Computed values

1. Sr$_2$NF (strontium nitride fluoride) [Fd$\bar{3}$m, #227], V$_\text{Sr}$ center: HSE06 (remark: further charges may be stable) (3+/4+) defect level above the top of the valence band 0.58 eV, (3+/4+) defect level below the bottom of the conduction band 1.87 eV, (1+/3+) defect level above the top of the valence band 0.93 eV, (1+/3+) defect level below the bottom of the conduction band 1.52 eV, (2−/1+) defect level above the top of the valence band 1.26 eV, (2−/1+) defect level below the bottom of the conduction band 1.19 eV
2. γ-BiB3O6 [P21/c], interstitial B: r2SCAN with HSE06 band edges (remark: further charges may be stable) (1+/3+) defect level above the top of the valence band 3.55 eV
3. AgGaSiS$_4$ [I$\bar{4}$, #82], V$_\text{Si}$ center: HSE06 (remark: further charges may be stable) (0/2+) defect level above the top of the valence band 0.68 eV, (0/2+) defect level below the bottom of the conduction band 2.88 eV, (2−/0) defect level above the top of the valence band 2.29 eV, (2−/0) defect level below the bottom of the conduction band 1.26 eV, (4−/2−) defect level above the top of the valence band 3.08 eV, (4−/2−) defect level below the bottom of the conduction band 0.48 eV
4. zinc silicate phase II, Al$_\text{Si}$ center: HSE06 (remark: further charges may be stable) acceptor ionization energy (1−/0) 1.05 eV, (1−/0) defect level below the bottom of the conduction band 3.68 eV
5. Sr$_2$MgTeO$_6$ [C2/m, #12], V$_\text{Te}$ center: r2SCAN with HSE06 band edges (6−/5−) defect level above the top of the valence band 3.68 eV, (6−/5−) defect level below the bottom of the conduction band 0.90 eV
6. Ag$_2$CdSiTe$_2$Se$_2$ [C2, #5], V$_\text{Si}$ center: HSE06 (remark: further charges may be stable) (0/2+) defect level above the top of the valence band 0.55 eV, (0/2+) defect level below the bottom of the conduction band 0.78 eV, (2−/0) defect level above the top of the valence band 1.12 eV, (2−/0) defect level below the bottom of the conduction band 0.21 eV, (3−/2−) defect level above the top of the valence band 1.20 eV, (3−/2−) defect level below the bottom of the conduction band 0.13 eV
7. InAsS$_3$ [Pnma, #62], Fe$_\text{As}$ center: HSE06 (1+/3+) defect level above the top of the valence band 0.01 eV, (1+/3+) defect level below the bottom of the conduction band 1.65 eV, (0/1+) defect level above the top of the valence band 0.26 eV, donor ionization energy (0/1+) 1.40 eV, acceptor ionization energy (1−/0) 0.86 eV, (1−/0) defect level below the bottom of the conduction band 0.80 eV
8. TmMoO$_4$F [C2/m, #12], S$_\text{F}$ center: r2SCAN with HSE06 band edges (remark: further charges may be stable; 4f levels left out) (2+/3+) defect level above the top of the valence band 1.68 eV, (2+/3+) defect level below the bottom of the conduction band 3.54 eV, (1+/2+) defect level above the top of the valence band 2.19 eV, (1+/2+) defect level below the bottom of the conduction band 3.03 eV, (1−/1+) defect level above the top of the valence band 3.39 eV, (1−/1+) defect level below the bottom of the conduction band 1.83 eV
9. WO3 [P-421m], interstitial Cu: r2SCAN with HSE06 band edges (remark: The perfect crystal gains by a distortion that a defect or a carrier set off in another calculation, so it is probably unstable at 0 K, and these numbers are for the undistorted form) (1+/2+) defect level above the top of the valence band 2.00 eV, donor ionization energy (0/1+) 0.01 eV
10. sillenite Bi$_{12}$GeO$_{20}$, V$_\text{Bi}$ center: r2SCAN with HSE06 band edges (remark: further charges may be stable) (1+/2+) defect level above the top of the valence band 0.63 eV, (1+/2+) defect level below the bottom of the conduction band 2.99 eV, (3−/1+) defect level above the top of the valence band 1.20 eV, (3−/1+) defect level below the bottom of the conduction band 2.43 eV
11. Ba$_5$Ta$_4$O$_{15}$ [P$\bar{3}$m1, #164], O$_\text{i}$ center: r2SCAN with HSE06 band edges (3+/4+) defect level above the top of the valence band 0.40 eV, (3+/4+) defect level below the bottom of the conduction band 4.12 eV, (2+/3+) defect level below the bottom of the conduction band 3.86 eV, (1+/2+) defect level above the top of the valence band 1.02 eV, (1+/2+) defect level below the bottom of the conduction band 3.51 eV
12. 2H-MoS2 [P63/mmc], P on S's site: r2SCAN+rVV10 with HSE06 band edges acceptor ionization energy (1−/0) 0.09 eV
13. cubic magnesium germanide, Pm$_\text{Mg}$ center: r2SCAN with HSE06 band edges (remark: 4f levels left out) (0/1+) defect level above the top of the valence band 0.50 eV, donor ionization energy (0/1+) 0.01 eV
14. NaY(PO$_4$)F [C2/m, #12], V$_\text{F}$ center: r2SCAN with HSE06 band edges (remark: further charges may be stable) (0/1+) defect level above the top of the valence band 5.56 eV, donor ionization energy (0/1+) 1.96 eV, acceptor ionization energy (1−/0) 6.59 eV, (1−/0) defect level below the bottom of the conduction band 0.92 eV
15. Ca$_2$PdO$_4$ [Pbam, #55], Nd$_\text{Ca}$ center: DD-RSH-CAM (remark: further charges may be stable; 4f levels left out) (0/1+) defect level above the top of the valence band 2.14 eV, donor ionization energy (0/1+) 1.37 eV
16. Ge$_4$SeS$_3$ [P$\bar{1}$, #2], S$_\text{i}$ center: r2SCAN+rVV10 with HSE06 band edges (remark: further charges may be stable) (1+/2+) defect level above the top of the valence band 0.08 eV, (1+/2+) defect level below the bottom of the conduction band 1.55 eV, (0/1+) defect level above the top of the valence band 0.21 eV, donor ionization energy (0/1+) 1.42 eV, (2−/0) defect level above the top of the valence band 0.99 eV, (2−/0) defect level below the bottom of the conduction band 0.65 eV
17. RbAgSe$_4$ [P2$_1$2$_1$2$_1$, #19], Br$_\text{Se}$ center, site 4a at 0.19 0.86 0.1: r2SCAN+rVV10 with HSE06 band edges (0/1+) defect level above the top of the valence band 0.69 eV, donor ionization energy (0/1+) 1.26 eV, acceptor ionization energy (1−/0) 0.97 eV, (1−/0) defect level below the bottom of the conduction band 0.97 eV
18. V$_2$O$_3$(SeO$_4$)$_2$ [C2/c, #15], Dy$_\text{V}$ center: HSE06 (remark: 4f levels left out) (1+/2+) defect level above the top of the valence band 0.19 eV, (1+/2+) defect level below the bottom of the conduction band 3.55 eV
19. BeO (beryllium oxide) [P4$_2$/mnm, #136], Li$_\text{i}$ center: r2SCAN with HSE06 band edges (0/1+) defect level above the top of the valence band 7.77 eV, donor ionization energy (0/1+) 1.36 eV
20. sinoite (disilicon dinitride oxide), (V$_\text{N}$–H$_\text{i}$) defect complex: HSE06 (remark: v_N–H_i(+4) may not be converged; v_N–H_i can rearrange into a lower defect; at or just beyond a band edge in HSE06) (2+/4+) defect level above the top of the valence band -0.36 eV, (2+/4+) defect level below the bottom of the conduction band 6.96 eV
21. triclinic silver dimolybdate, H$_\text{i}$ center: r2SCAN with HSE06 band edges (remark: further charges may be stable) (0/1+) defect level above the top of the valence band 2.27 eV, donor ionization energy (0/1+) 0.82 eV
22. AgHg2AlS4 [I-42m], Ag vacancy: r2SCAN with HSE06 band edges (remark: further charges may be stable) (1−/1+) defect level above the top of the valence band 0.35 eV, (1−/1+) defect level below the bottom of the conduction band 1.22 eV
23. HgBeSe2 [Pna21], F on Se's site, site 4a at 0.05 0.6 0.67: HSE06 (1−/1+) defect level above the top of the valence band 1.38 eV, (1−/1+) defect level below the bottom of the conduction band 0.54 eV
24. B-tantalum pentoxide, Pt$_\text{Ta}$ center: HSE06 (remark: further charges may be stable) (0/2+) defect level above the top of the valence band 0.75 eV, (0/2+) defect level below the bottom of the conduction band 3.95 eV, acceptor ionization energy (1−/0) 1.43 eV, (1−/0) defect level below the bottom of the conduction band 3.27 eV, (2−/1−) defect level above the top of the valence band 3.66 eV, (2−/1−) defect level below the bottom of the conduction band 1.05 eV
25. Ba2Y2O5 [C2/m], Mg on Y's site: HSE06 (1−/1+) defect level above the top of the valence band 0.94 eV, (1−/1+) defect level below the bottom of the conduction band 3.41 eV
26. Zr$_2$ON$_2$ [P1, #1], N$_\text{O}$ center, site 1a at 0.29 0.3 0.82: r2SCAN with HSE06 band edges (remark: further charges may be stable) acceptor ionization energy (1−/0) 0.03 eV, (1−/0) defect level below the bottom of the conduction band 2.62 eV
27. Sr$_4$Se$_3$S [R$\bar{3}$m, #166], Se$_\text{i}$ center: HSE06 (0/2+) defect level above the top of the valence band 0.25 eV, (0/2+) defect level below the bottom of the conduction band 2.84 eV
28. c-indium oxide, (N$_\text{O}$–H$_\text{i}$) defect complex: r2SCAN (0/3+) defect level above the top of the valence band 0.28 eV
29. Cu$_2$ScGaO$_4$ [P$\bar{3}$m1, #164], V$_\text{O}$ center, site 2d at 1/3 2/3 0.42: r2SCAN with HSE06 band edges (remark: further charges may be stable) (1+/2+) defect level above the top of the valence band 0.48 eV, (1+/2+) defect level below the bottom of the conduction band 2.04 eV, (0/1+) defect level above the top of the valence band 0.76 eV, donor ionization energy (0/1+) 1.76 eV
30. Sr$_2$TaN$_3$ [C2/c, #15], N$_\text{i}$ center: r2SCAN with HSE06 band edges (remark: further charges may be stable) (3−/1−) defect level above the top of the valence band 3.13 eV, (3−/1−) defect level below the bottom of the conduction band 0.38 eV
31. MgCd$_2$Te$_3$ [Cc, #9], V$_\text{Cd}$ center, site 4a at 0.0 0.25 0.5: HSE06 (remark: further charges may be stable) (0/2+) defect level above the top of the valence band 0.40 eV, (0/2+) defect level below the bottom of the conduction band 1.75 eV, (2−/0) defect level above the top of the valence band 0.77 eV, (2−/0) defect level below the bottom of the conduction band 1.38 eV
32. monoclinic barium bismuthate [C2/m, #12], N$_\text{O}$ center, site 8j at 0.04 0.26 0.3: HSE06 (remark: further charges may be stable) (1−/1+) defect level above the top of the valence band 0.55 eV, (1−/1+) defect level below the bottom of the conduction band 0.13 eV